With r2SCAN, we obtain for In4P3Sb (space group Amm2) (+0.75% biaxial strain in the (100) plane) a first-shell In bond distance (max.) of 2.772 Å and an ε⊥ (normal to the (100) plane) of -0.495 %.